Computed values

Task: estimate the r2SCAN meta-GGA result for tetragonal Ti₅Ni₄Zn [P4/mmm].
Answer: magnetic moment per formula unit 0.00 μB

Task: estimate the HSE12s result for trigonal MnS₂ [P3̄m1] (remark: other calculations of this phase find no net moment).
Answer: net moment 3.0 μB/formula unit

Task: estimate the r²SCAN+rVV10 result for LuCdAsSe [Pnma].
Answer: net moment 0.00 μB/formula unit

Q: What does r2SCAN meta-GGA give for rhombohedral Tb₅Zn₄Tl [R3̄m] (remark: 4f moments left out)?
A: The total magnetic moment is 0.66 μB/formula unit.

Task: estimate the DFT (PBEsol) result for cubic YOsBeH₆ [F4̄3m].
Answer: net magnetic moment 0.00 μB per formula unit

Task: estimate the DFT (PBEsol) result for monoclinic CoRu₃GeSi₃ [Pm].
Answer: magnetic moment 0.38 μB/formula unit

Q: What does r2SCAN meta-GGA give for ZrRu3C [Pm-3m]?
A: The net magnetic moment is 0.00 μB per formula unit.

Task: estimate the r²SCAN+rVV10 result for monoclinic ZrW₂O₈ [P2₁/m].
Answer: total spin moment 0.00 μB per formula unit

Q: What does r²SCAN+U+rVV10 give for orthorhombic MnCl [Cmcm]?
A: The magnetic moment is 0.00 μB per formula unit.

Task: estimate the r2SCAN meta-GGA result for hexagonal K₅CdP₂I [P6₃/mmc].
Answer: total spin moment per formula unit 0.00 μB

Task: estimate the DFT (PBEsol) result for cubic KTlCr₂F₆ [Fm3̄m] (remark: another spin order may be lower).
Answer: net magnetic moment per formula unit 8.0 μB

Task: estimate the PBEsol+U result for triclinic ZnCoP₂O₇ [P1] (remark: another spin order may be lower).
Answer: net moment 3.00 μB per formula unit

Q: What does DFT (PBE) give for Sr(HF2)F [P4/nmm]?
A: The total magnetic moment is 0.00 μB per formula unit.

Task: estimate the r2SCAN meta-GGA result for monoclinic Zr₂CoAs [P2₁/m].
Answer: total spin moment 0.00 μB/formula unit

Task: estimate the r2SCAN meta-GGA result for trigonal Gd₃C₂F [P3̄m1] (remark: the magnetic order is undecided).
Answer: total spin moment per formula unit 21.0 μB

Q: What does HSE06 hybrid DFT give for rhombohedral Gd₂Rh₃Al [R3̄m] (remark: another spin order may be lower)?
A: The total spin moment is 14.23 μB per formula unit.